Computed values

With DFT-HSE06, we obtain for Co6HfTaTiSi6 in Fmm2 a unit cell volume of 752.8 Å³ and a number of formula units Z of 4.
Calculations on K2Hg5Se6 in P1 with r2SCAN+rVV10 yield a unit cell volume of 369.1 Å³, a number of atoms in the cell of 13 and a volume per atom of 28.39 Å³.